formula	space group	theory	result
PbBeO2	Pca2_1	r2SCAN+rVV10	mass density 6.96 g/cc; atomisation energy per atom 5.21 eV atom⁻¹
VW2ReB4	Pmm2	r²SCAN	V/N 9.9 A^3/atom
Ta3TiC4	Cmmm	GGA-PBEsol	formation energy -0.79 eV atom⁻¹
CeRu2B2	Fddd	r²SCAN	mass density 8.25 g/cc; formation energy ΔEcp relative to the most competing phases -26 meV atom⁻¹; atomisation energy per atom 6.39 eV atom⁻¹; total DOS at the Fermi energy 0.97 per eV per atom
CuAl8	I4/mmm	r²SCAN	mass density 3.36 g/cc; formation energy ΔEcp relative to the most competing phases 35 meV atom⁻¹; atomisation energy per atom 3.66 eV atom⁻¹; total DOS at the Fermi energy 0.38 per eV per atom
HfI3 (hafnium triiodide)	P6_3/mcm	r2SCAN+D4	magnetic moment per atom 0.00 μ_B/atom
vacancy-ordered double perovskite rubidium hexachlorostannate	-	GGA-PBEsol	softest optical mode frequency at q = 0 (negative if unstable) 22.13 cm^-1
BaCdCo2O5	P4/mmm	r2SCAN+U+rVV10	V/N 12.2 A^3/atom
ZrTaCu2	P-6m2	r²SCAN	c-axis resistivity scaling figure of merit (ρ0λ) 20.44 10⁻¹⁶ Ω m²
LiTl2LuF6	R-3m	HSE	calculated VBM–CBM gap 5.83 eV
Sr5CaN2Bi2	I4/mmm	PBE0	calculated VBM–CBM gap 1.43 eV
AsO2 (arsenic dioxide)	Pnma	r2SCAN with independent particles and G0W0's gap	independent-particle electronic dielectric constant 3.14; V-number 53.2; polarization-dependent absorption edge shift 0.15 eV; absorption coefficient at 230 nm 0.00 per μm